First-principles data

formula, space group, theory, remark, result
In₂SeS, No. 187, PBE+D3(BJ), -, unit cell volume (8 atoms) 222.3 Å³; volume per atom 27.79 Å³
Dy2Co2In3, Pnma, GGA-PBE, -, unit cell volume 576.5 Å³; number of atoms in the cell 28; volume per atom 20.59 Å³
YFe₂Ga₂C, No. 123, optB88-vdW, -, unit cell volume (6 atoms) 82.01 Å³
GdZnGa, P-6m2, r²SCAN, -, unit cell volume 61.29 Å³; number of atoms in the cell 3
alpha-Ti₃AlC₂, -, PET-MAD-S 1.6 (machine-learned potential), -, unit cell volume 153.1 Å³; number of formula units Z 2
Ba₄TeO₃, No. 221, r²SCAN, -, unit cell volume 230.3 Å³; number of formula units Z 1
Zn₃SSe₂, No. 156, WC, -, unit cell volume 255.8 Å³; number of formula units Z 2
Y₄In₂O, No. 139, r²SCAN, -, unit cell volume (14 atoms) 352.8 Å³; volume per atom 25.20 Å³
MgRuCoGe, No. 216, GGA-PBEsol, -, unit cell volume 205.3 Å³; number of atoms in the cell 16
Sn₂Te₃, No. 166, r²SCAN, -, unit cell volume (hexagonal axes) 491.7 Å³; number of atoms in the cell 15; volume per atom 32.78 Å³
SnBrCl, P3m1, r²SCAN, -, unit cell volume 100.9 Å³; number of atoms in the cell 3
NaMgSb, No. 36, MACE-MPA-0 (machine-learned potential), -, unit cell volume (12 atoms) 393.4 Å³
6H-Ba₃SmIr₂O₉, -, r²SCAN, -, unit cell volume 447.6 Å³; number of formula units Z 2; volume per atom 14.92 Å³
TaNbRu₅Rh, No. 25, GGA-PBE, -, unit cell volume 118.0 Å³; number of formula units Z 1
InSbS₂Se, No. 11, rVV10, -, unit cell volume 272.6 Å³; number of formula units Z 2
KN₃, No. 166, PET-OMat-S+D3(BJ) (machine-learned potential), -, "unit cell volume (hexagonal axes, Z = 3) 243.8 Å³"
AgAs₂O₆, No. 15, r²SCAN, -, unit cell volume (36 atoms) 397.8 Å³
Na₄SbNbAs₄, No. 23, GGA-PBE, -, unit cell volume 580.7 Å³; number of atoms in the cell 20; volume per atom 29.04 Å³
Sc₅HfZn₆, No. 65, r²SCAN, -, unit cell volume 439.7 Å³; number of atoms in the cell 24; volume per atom 18.32 Å³
Co₂AlSi₂, No. 116, r²SCAN, -, unit cell volume (Z = 4) 246.2 Å³
LaCu3O4, Pm-3n, r²SCAN, -, unit cell volume (Z = 2) 190.1 Å³; volume per atom 11.88 Å³
L12 Pt₃Ni, No. 221, MEAM (force field), not the ground state, unit cell volume 56.32 Å³; number of atoms in the cell 4
LaAl4, I4/mmm, r²SCAN, -, unit cell volume (Z = 2) 212.0 Å³
ScPtPd2, P4/mmm, rev-vdW-DF2, -, unit cell volume (4 atoms) 63.16 Å³; volume per atom 15.79 Å³
CsK3H4S2Se2, P1, MS-B86bl, -, unit cell volume 364.2 Å³; number of formula units Z 1
WMoRu₂, No. 123, SevenNet-l3i5 (machine-learned potential), -, unit cell volume 59.94 Å³; number of formula units Z 1; volume per atom 14.98 Å³
ZrSnO₄, No. 65, LDA, -, unit cell volume (Z = 2) 146.6 Å³
Mg2MoPt3, P4/mmm, r2SCAN+SOC, -, unit cell volume (Z = 1) 92.04 Å³
GaAl3N2P2, P3m1, MS0, -, unit cell volume 123.3 Å³; number of formula units Z 1
Au₂ScInS₄, No. 10, r²SCAN, -, unit cell volume (8 atoms) 187.8 Å³; volume per atom 23.47 Å³
NbO, No. 129, optPBE-vdW, -, unit cell volume (Z = 2) 47.52 Å³
AuTi₁₅O₃₂, No. 2, r2SCANh, -, unit cell volume (Z = 1) 499.7 Å³; volume per atom 10.41 Å³